Calculations on Cu6FeO8 [Fm-3m] with HSE06 hybrid DFT yield a theoretical minimum direct band gap of 0.91 eV.